Calculated properties

At the DFT-r2SCAN level, Lu2NiIrAl4 in Amm2 (+1.5% biaxial strain in the (010) plane) shows a mean atomic volume of 17.8 A^3/atom. At the DFT-PBEsol level, CdZn3S2Se2 in Cmm2, no. 35 shows a mean atomic volume of 22.1 A^3/atom. According to DFT-r2SCAN, PbPtPuO6 in P-31c has a mean atomic volume of 15.0 A^3/atom. At the DFT-r2SCAN level, CsAgSiF6 in P312, no. 149 shows a mean atomic volume of 19.1 A^3/atom. At the r²SCAN+rVV10 level, CsMgPS4 in P21/m shows a mean atomic volume of 25.0 A^3/atom. According to DFT (LDA), Hg3Bi2I2 in P-1, no. 2 has a mean atomic volume of 32.8 A^3/atom. At the MS-PBEl level, Sr3CaSO3 in Amm2 shows a mean atomic volume of 19.5 A^3/atom. At the DFT-r2SCAN level, InAlP2 in I-42d shows a mean atomic volume of 22.9 A^3/atom. According to r²SCAN+rVV10, ordered K0.25Na0.75Cl in Cmmm, no. 65 has a mean atomic volume of 23.8 A^3/atom. At the DFT-r2SCAN level, Pt5AlSi in P4/mmm, no. 123 shows a mean atomic volume of 15.1 A^3/atom. According to DFT-r2SCAN, Rh2Cu5 in C2/c, no. 15 has a mean atomic volume of 12.2 A^3/atom. At the DFT-r2SCAN level, Sr2Pd6In in C2/m shows a mean atomic volume of 20.2 A^3/atom.